DFT results

r2SCAN + SOC gives Co1 Mg1 Zn2 (space group I4/mmm, No. 139) an orbital moment per Co atom (M ∥ c) of 0.063 μ_B and an orbital magnetic moment of cobalt with spins along the b axis of 0.064 μ_B.

vdW-DF2 gives Br2 Ca1 Sr1 (space group R-3m, No. 166) ([1-100] axis strained uniaxially by +3%) a minimum optical phonon frequency ω_min at the Γ point (imaginary modes negative) of 33.83 1/cm.

r2SCAN + SOC predicts that Fe7 Hf3 Mn2 (space group R-3m, No. 166) has an orbital moment per Mn atom (M ∥ c) of -0.027 μ_B.

GGA-PBEsol predicts that Cs1 Cu1 F6 Ge1 (space group P312, No. 149) has a V/N of 18 Å³ per atom.